Calculated properties

Ba4IrPt (space group C2/c)
functional: r2SCAN+rVV10
D(E_F) with spin-orbit interaction: 0.63 per eV per atom

Ta₂Te₂Se (space group C2/m, No. 12)
functional: r2SCAN+rVV10
bulk elastic modulus: 47 GPa

MgTe2O5 (space group Pbcn)
functional: revPBE+D3
static dielectric constant κ: 15.8
experiment: static permittivity = 10.5 (ceramic, at 5.3 GHz)

A15 AuTa₃, Zr dopant on an Au site (ZrAu), 1 of 8 replaced
functional: r2SCAN+SOC
density of states within about 0.4 eV of the Fermi energy: 0.966 states/eV per atom